Calculated properties

compound & symmetry & functional & result \\
\hline
SrIr2In2 & P2_1/m, no. 11 & r2SCAN meta-GGA & real dielectric function ε1(633 nm) -7.5; imaginary part of the dielectric function at 633 nm 20 \\
MgYRh2Ga2 & P-3m1, no. 164 & HSE06 hybrid DFT & formation energy from the elements -0.89 eV/atom \\